{"compound": "monoclinic MgHg3S2Te2", "space_group": "Cm", "method": "r2SCAN+D3(BJ)", "volume of the conventional unit cell (16 atoms) [Å³]": 472.1}
{"compound": "BaGeAs2", "space_group": "I-42d", "method": "DFT (PBEsol)", "volume of the conventional unit cell [Å³]": 438.6, "number of atoms in the cell": 16, "volume per atom [Å³]": 27.41}
{"compound": "orthorhombic CrFCl2", "space_group": "Immm", "method": "rev-vdW-DF2", "volume of the conventional unit cell (Z = 2) [Å³]": 149.7}
{"compound": "monoclinic LiSr3Ca2YMg11N12", "space_group": "Cm", "method": "r2SCAN meta-GGA", "volume of the conventional unit cell [Å³]": 811.2, "number of formula units Z": 2, "volume per atom [Å³]": 13.52}
{"compound": "orthorhombic Hf2SnO6", "space_group": "Pbcn", "method": "r2SCAN meta-GGA", "volume of the conventional unit cell (Z = 4) [Å³]": 437.4}
{"compound": "monoclinic AgCu2O4", "space_group": "P21/c", "method": "r2SCAN meta-GGA", "volume of the conventional unit cell (Z = 2) [Å³]": 161.7, "volume per atom [Å³]": 11.55}
{"compound": "rhombohedral LiTaO3", "space_group": "R-3c", "method": "DFT (PBE)", "volume of the conventional unit cell (hexagonal axes) [Å³]": 327.0, "number of formula units Z": 6}
{"compound": "orthorhombic perovskite SrPbO3", "method": "HSE06 hybrid DFT", "volume of the conventional unit cell [Å³]": 291.2, "number of atoms in the cell": 20}
{"compound": "MnFe2IrSi2", "space_group": "P-3m1", "method": "DFT (PBE)", "volume of the conventional unit cell (Z = 1) [Å³]": 70.86, "volume per atom [Å³]": 11.81}
{"compound": "triclinic ZnCdSn2P3As", "space_group": "P1", "method": "HSE06 hybrid DFT", "volume of the conventional unit cell (8 atoms) [Å³]": 198.2, "volume per atom [Å³]": 24.78}
{"compound": "trigonal Pt2ZnGa2", "space_group": "P-3m1", "method": "HSE06 hybrid DFT", "volume of the conventional unit cell (Z = 1) [Å³]": 81.43, "volume per atom [Å³]": 16.29}
{"compound": "orthorhombic GaAl3Sb4", "space_group": "Pmm2", "method": "SevenNet-l3i5 (machine-learned potential)", "volume of the conventional unit cell [Å³]": 240.9, "number of formula units Z": 1}